Simulation summary

GaAl3As2Sb2 (space group Pm) was studied in PBE+D3, where its unit cell volume (8 atoms) equals 211.3 Å³.